Calculations on Y$_{2}$SbTe (R$\bar{3}$m, rhombohedral) with DFT (r2SCAN) yield a net magnetic moment of 0.00 μB/formula unit. Calculations on GdLuO3 (Pnma) with hybrid DFT (HSE06) (remark: other calculations of this phase find no net moment) yield a total spin moment per formula unit of 7.0 μB. Calculations on half-Heusler NbCoSb (F-43m) with DFT (r2SCAN) yield a magnetic moment per formula unit of 1.0 μB. With optB86b-vdW, we obtain for RbAu(SeO$_{4}$)$_{2}$ (C2/m, monoclinic) a magnetic moment of 0.00 μB per formula unit. With DFT (r2SCAN), we obtain for K$_{2}$Zn$_{3}$O$_{4}$ (C2/c, monoclinic) a total spin moment of 0.00 μB per formula unit. Calculations on MgTiNi$_{2}$Bi$_{2}$ (I$\bar{4}$2d, tetragonal) with r2SCAN+rVV10 yield a net moment per formula unit of 0.00 μB. With r2SCAN+D4, we obtain for AgSc(CO$_{3}$)$_{2}$ (R$\bar{3}$, rhombohedral) a magnetic moment of 0.00 μB/formula unit. Calculations on La2FeCo (R3m) with r2SCAN+rVV10 yield a magnetic moment per formula unit of 3.35 μB. Calculations on Fe$_{3}$Ni$_{5}$ (R3m, rhombohedral) with DFT-PBEsol (remark: another spin order may be lower) yield a M$_{tot}$ per f.u. of 10.44 μ_B. With DFT (r2SCAN), we obtain for Sc$_{10}$C$_{3}$O$_{8}$ (R$\bar{3}$m, rhombohedral) a total spin moment per formula unit of 0.00 μB. With TM, we obtain for MnFeSn$_{4}$ (I422, tetragonal) (remark: other calculations of this phase find no net moment) a magnetic moment per formula unit of 3.57 μB. With r2SCAN+U, we obtain for CaNb$_{2}$O$_{6}$ (Pc, monoclinic) a magnetic moment per formula unit of 0.00 μB.